r2SCAN gives CrMnFe₁₄ (Cmmm) a field gradient Vzz (Cr) of -0.58 ×10²¹ V/m², a field gradient's asymmetry (Cr) of 0.45, a quadrupole coupling size (Cr) of 2.09 MHz, a highest NQR line (Cr) of 1.08 MHz, a field gradient Vzz (Mn) of 3.74 ×10²¹ V/m² and a field gradient's asymmetry (Mn) of 0.64.
r2SCAN gives Ca₂VPt₄Ge₃ (P-4m2) a field gradient Vzz (Ca) of 0.99 ×10²¹ V/m², a field gradient's asymmetry (Ca) of 0.94, a quadrupole coupling size (Ca) of 0.981 MHz, a highest NQR line (Ca) of 0.190 MHz, a field gradient Vzz (V) of 1.57 ×10²¹ V/m² and a field gradient's asymmetry (V) of 0.95.
r2SCAN predicts that Pd₈ZnSe₂ (Cm) has a field gradient Vzz (Zn) of 4.16 ×10²¹ V/m², a field gradient's asymmetry (Zn) of 0.31, a quadrupole coupling size (Zn) of 12.3 MHz, a highest NQR line (Zn) of 3.62 MHz, a field gradient Vzz (Se) of 3.04 ×10²¹ V/m² and a field gradient's asymmetry (Se) of 0.77.
r2SCAN gives cubanite (CuFe2S3) (Pnma) a field gradient Vzz (Cu) of 1.62 ×10²¹ V/m², a field gradient's asymmetry (Cu) of 0.80, a quadrupole coupling size (Cu) of 8.60 MHz, a highest NQR line (Cu) of 4.74 MHz, a field gradient Vzz (Fe) of 5.96 ×10²¹ V/m² and a field gradient's asymmetry (Fe) of 0.26.
r²SCAN+rVV10 gives Tl₃RhO₃ (P2₁/m) a field gradient Vzz (Rh) of -5.20 ×10²¹ V/m² and a field gradient's asymmetry (Rh) of 0.13.
r2SCAN gives CaCo₅Ge₃ (Cmcm) a field gradient Vzz (Ca) of 2.21 ×10²¹ V/m², a field gradient's asymmetry (Ca) of 0.52, a quadrupole coupling size (Ca) of 2.18 MHz and a highest NQR line (Ca) of 0.453 MHz.
r2SCAN gives LiYS2 (R-3m) a field gradient Vzz (Li) of 0.024 ×10²¹ V/m², a field gradient's asymmetry (Li) of 0.00, a quadrupole coupling size (Li) of 0.023 MHz, a highest NQR line (Li) of 0.011 MHz, a field gradient Vzz (Y) of 1.02 ×10²¹ V/m² and a field gradient's asymmetry (Y) of 0.00.
r2SCAN predicts that Fe₃NiB₂ (Fmm2) has a field gradient Vzz (Ni) of 1.51 ×10²¹ V/m², a field gradient's asymmetry (Ni) of 0.55, a quadrupole coupling size (Ni) of 5.90 MHz, a highest NQR line (Ni) of 3.09 MHz, a field gradient Vzz (B) of 0.82 ×10²¹ V/m² and a field gradient's asymmetry (B) of 0.33.
r2SCAN predicts that SrYRu₂Si₂ (P4mm) has a field gradient Vzz (Ru) of 8.34 ×10²¹ V/m², a field gradient's asymmetry (Ru) of 0.20, a quadrupole coupling size (Ru) of 92.8 MHz and a highest NQR line (Ru) of 27.6 MHz.
r2SCAN gives MnPd₅Cu₆ (Immm) a field gradient Vzz (Mn) of 2.88 ×10²¹ V/m², a field gradient's asymmetry (Mn) of 0.32, a quadrupole coupling size (Mn) of 23.0 MHz and a highest NQR line (Mn) of 6.76 MHz.
r²SCAN+rVV10 gives Y4C2Te (R-3m) a field gradient Vzz (C) of 0.45 ×10²¹ V/m², a field gradient's asymmetry (C) of 0.00, a field gradient Vzz (Te) of 12.7 ×10²¹ V/m² and a field gradient's asymmetry (Te) of 0.00.
r2SCAN predicts that BaPtAl₉ (P6₃/mmc) has a field gradient Vzz (Ba) of -1.92 ×10²¹ V/m², a field gradient's asymmetry (Ba) of 0.00, a quadrupole coupling size (Ba) of 11.0 MHz and a highest NQR line (Ba) of 5.49 MHz.